Simulation summary

In3Ni2 (P-3m1, no. 164)
functional: r2SCAN
thermal pressure slope ∂Pth/∂T along a at room temperature: 4.7 MPa/K
compressive thermal stress along b per unit temperature rise in a fixed cell at room temperature: 4.7 MPa/K
c-axis thermal pressure coefficient at room temperature: 4.3 MPa/K

α-PbO (P4/nmm, no. 129)
functional: r2SCAN+rVV10
thermal pressure slope ∂Pth/∂T along a at room temperature: 2.2 MPa/K
compressive thermal stress along b per unit temperature rise in a fixed cell at room temperature: 2.2 MPa/K
c-axis thermal pressure coefficient at room temperature: 0.97 MPa/K

WZn3N4 (Pmn2_1, no. 31)
functional: r2SCAN
thermal pressure slope ∂Pth/∂T along a at room temperature: 2.6 MPa/K
compressive thermal stress along b per unit temperature rise in a fixed cell at room temperature: 2.6 MPa/K
c-axis thermal pressure coefficient at room temperature: 2.4 MPa/K

Rh2BaP2 (I4/mmm, no. 139)
functional: r2SCAN
thermal pressure slope ∂Pth/∂T along a at room temperature: 4.5 MPa/K
compressive thermal stress along b per unit temperature rise in a fixed cell at room temperature: 4.5 MPa/K
c-axis thermal pressure coefficient at room temperature: 2.3 MPa/K

AlGaZnO4 (Imma, no. 74)
functional: r2SCAN
thermal pressure slope ∂Pth/∂T along a at room temperature: 3.7 MPa/K
compressive thermal stress along b per unit temperature rise in a fixed cell at room temperature: 3.7 MPa/K
c-axis thermal pressure coefficient at room temperature: 3.8 MPa/K

TaAs (I4_1md, no. 109)
functional: r2SCAN
thermal pressure slope ∂Pth/∂T along a at room temperature: 3.6 MPa/K
compressive thermal stress along b per unit temperature rise in a fixed cell at room temperature: 3.6 MPa/K
c-axis thermal pressure coefficient at room temperature: 3.0 MPa/K

PdBa (Cmcm, no. 63)
functional: r2SCAN
thermal pressure slope ∂Pth/∂T along a at room temperature: 1.5 MPa/K
compressive thermal stress along b per unit temperature rise in a fixed cell at room temperature: 1.6 MPa/K
c-axis thermal pressure coefficient at room temperature: 2.0 MPa/K

InRhCa (Pnma, no. 62)
functional: r2SCAN
thermal pressure slope ∂Pth/∂T along a at room temperature: 2.8 MPa/K
compressive thermal stress along b per unit temperature rise in a fixed cell at room temperature: 2.8 MPa/K
c-axis thermal pressure coefficient at room temperature: 3.0 MPa/K

ordered CdTe0.5Se0.5 (P-4m2, no. 115)
functional: r2SCAN+rVV10
thermal pressure slope ∂Pth/∂T along a at room temperature: 0.57 MPa/K
compressive thermal stress along b per unit temperature rise in a fixed cell at room temperature: 0.57 MPa/K
c-axis thermal pressure coefficient at room temperature: 0.52 MPa/K